{"formula": "Co7NiSi16", "sg": "Fm-3m", "xc": "r²SCAN+rVV10", "adhesion energy per unit area on Cu(111) calculated with r2SCAN+rVV10 [J m-2]": 3.15, "wetting ratio Wad/2γ with Cu(111) (r²SCAN+rVV10)": 0.85}